Calculated properties

r2SCAN meta-GGA predicts that the (101) facet of scheelite-type ZrGeO4 (remark: on (101), next to O and Zr) has a barrier to splitting gaseous H2 in r2SCAN of 0.357 eV, a barrier to splitting adsorbed H2 in r2SCAN of 0.57 eV, a transition-state energy for splitting H2 in r2SCAN of 0.36 eV and an energy of H2's fragments side by side in r2SCAN of -0.29 eV.
r2SCAN meta-GGA predicts that the (310) surface of Ru3BiSb5 (space group Pmn21) (remark: on (310), with the saddle 0.70 eV below the gas) has a barrier to splitting gaseous H2 in r2SCAN of 0 eV.